RbC₄N₅ in #14 | r2SCAN | square root of the per-axis mean-square displacement (MSD) of Rb at 0 K 0.058 Å | square root of the per-axis mean-square displacement (MSD) of C at 0 K 0.073 Å | square root of the per-axis mean-square displacement (MSD) of N at 0 K 0.083 Å
Zr3V2Se10 in C2/m | r²SCAN+D3(BJ) | heat of formation -1.24 eV/atom